{"formula": "CrPd3H", "sg": "Pm-3m", "xc": "r2SCAN", "Im ε_inter at ħω = 3 eV": 16, "Im ε_inter at ħω = 5 eV": 8.7}
{"formula": "CaThGa3", "sg": "Cmcm", "xc": "r2SCAN", "CIE 1976 lightness": 78, "a*": -1, "CIELAB b* (+ yellow, − blue)": -1, "chroma C*": 1}
{"formula": "Ta6RhSb", "sg": "Pm-3", "xc": "r2SCAN", "smallest tantalum–tantalum separation d_min [angstrom]": 2.57, "nearest-neighbour Ta–Rh distance [angstrom]": 2.91, "nearest-neighbour Ta–Sb distance [angstrom]": 2.92}
{"formula": "IrPtAl2", "sg": "R-3m", "case": "superlattice with a 4 + 4 repeat", "xc": "PBEsol", "formation energy [eV per atom]": -0.92}
{"formula": "V3Nb5", "sg": "P4/mmm", "xc": "PBEsol", "optical reflectivity at a wavelength of 589 nm [%]": 57.61, "refractive index at 193 nm": 0.821}
{"formula": "ZnSe/Cd0.1875Mg0.8125S, (001) orientation, at the in-plane lattice constant of GaAs", "xc": "HSE06+SOC", "conduction-band edge of the second layer above that of the first layer [eV]": 0.200, "valence-band edge of the first layer above that of the second layer [eV]": 1.37, "theoretical E_g(first layer) [eV]": 2.32, "theoretical E_g(second layer) [eV]": 3.89}
{"formula": "CaCu3Fe2Sb2O12", "sg": "Pn-3", "xc": "r2SCAN+U+rVV10", "density ρ [g/cm³]": 6.16, "E_hull (compound itself excluded from the hull) [meV per atom]": 7}
{"formula": "Ba3Sr4O7", "sg": "Immm", "case": "electrons", "xc": "HSE06+SOC", "highest power factor normalised by the relaxation time at room temperature [×10¹⁰ W/(m K² s)]": 8.4, "highest power factor normalised by the relaxation time at 600 K [×10¹⁰ W/(m K² s)]": 23, "highest power factor normalised by the relaxation time at 900 K [×10¹⁰ W/(m K² s)]": 44}
{"formula": "CaHf4Se8", "sg": "R-3m", "xc": "r2SCAN", "magnetic moment per atom [μ_B/atom]": 0.00}
{"formula": "CaFe2O4-type BaLa2O4", "case": "La 3d5/2 core level", "xc": "HSE06", "VBM-referenced binding energy (BE) [eV]": 826.57}
{"formula": "LaBiCu2O2Se2", "sg": "P4mm", "case": "N on Se's site, site 1a at 0 0 0.48", "xc": "r2SCAN with HSE06 band edges", "unpaired electron number in the q = 0 state": 1, "unpaired electron number in the q = -1 state": 0.00}
{"formula": "CdSc2SiN4", "sg": "I-42m", "case": "at p = 10 GPa", "xc": "HSE06", "lowest optical phonon frequency at Γ (imaginary shown as negative) [cm-1]": 152.4}
{"formula": "Fr2ZrBr6", "sg": "Fm-3m", "xc": "r2SCAN+rVV10", "EFG V_zz (Fr) [×10²¹ V/m²]": 0.00, "EFG V_zz (Zr) [×10²¹ V/m²]": 0.00, "EFG V_zz (Br) [×10²¹ V/m²]": 11.5, "quadrupole asymmetry parameter for bromine": 0.00, "modulus of the bromine nuclear quadrupole coupling e²Qq/h [MHz]": 86.1, "frequency of the uppermost Br NQR line [MHz]": 43.1}
{"formula": "La3GeN", "sg": "P4/mbm", "xc": "r2SCAN+rVV10", "reflectivity at 450 nm [%]": 44, "reflectivity at 550 nm [%]": 44, "reflectivity at 633 nm [%]": 42, "reflectivity at 650 nm [%]": 42}
{"formula": "SrMgPF", "sg": "P4/nmm", "xc": "HSE06+BSE", "50th-percentile optical transition energy [eV]": 4.957}
{"formula": "LuBiV2O8", "sg": "I-4m2", "xc": "HSE06", "theoretical VBM–CBM gap [eV]": 3.92}